Computed values

* Ti₃C₂N (No. 164), spin-orbit: if heavy: linear response in r2SCAN electron-phonon coupling constant λ 0.32
* Sc2AsS (R-3m), spin-orbit: if heavy: linear response in r2SCAN electron-phonon coupling constant λ 0.32
* Tb₄Sc₃Se₇ (No. 166): linear response in r2SCAN electron-phonon coupling constant λ 1.01
* BaGeSi (I41md), spin-orbit: if heavy: linear response in r2SCAN electron-phonon coupling constant λ 0.58
* LiCu₂Si (No. 225): linear response in r2SCAN electron-phonon coupling constant λ 0.28
* B19 MoRh: linear response in r2SCAN electron-phonon coupling constant λ 0.63